DFT results

formula, symmetry, case, theory, result
Hf4S2Se5Te, "P3m1, #156", -, r²SCAN-L, density of states within about 0.4 eV of the Fermi level 0.181 states/eV per atom
K2PbNiO4, "C2, #5", -, r²SCAN+U, electron density of states mass 0.28 m_e; effective density of conduction states at 300 K 3.8e+18 per cm³; distance to the next conduction band of its spin 2.18 eV; distance to the conduction bottom of the other spin 0.09 eV; hole mass 2.1 m_e; hole density of states mass 2.8 m_e
Ba2YFeO5, "Cmc21, #36", -, r²SCAN+U, energy above hull 74 meV/atom; density 5.55 g/cm³
Mg2ZnO3, "Cmc21, #36", "point defect N_O, Wyckoff site 4a, (x, y, z) = (0, 0.33, 0.89), atomic chemical potentials minimizing the defect formation energy", r²SCAN with HSE06 band edges, formation energy with Fermi level at valence band top (charge +2) 1.94 eV; formation energy with Fermi level at valence band top (charge 0) 3.01 eV; formation energy with Fermi level at valence band top (charge -1) 5.59 eV
Fr2NaGdBr6, "Fm-3m, #225", -, r²SCAN+rVV10, net moment 0.70 μB/atom
BN, F-43m, C on N's site next to interstitial H, PBE0, binding energy (positive if they attract) (C_N(-1) + H_i(+1) → C_N–H_i(0)) 2.30 eV; binding energy (positive if they attract) (C_N(-1) + H_i(-1) → C_N–H_i(-2)) -0.60 eV
L10 CoPd, -, (1 0 1) slab, r2SCAN, surface energy 1.66 J/m2
LaNiCu, "C2/m, #12", -, r2SCAN, states at the Fermi level per eV per atom of its element (La 5d) 0.90; states at the Fermi level per eV per atom of its element (La 4f) 0.098; states at the Fermi level per eV per atom of its element (Ni 3d) 0.54; states at the Fermi level per eV per atom of its element (Cu 3d) 0.12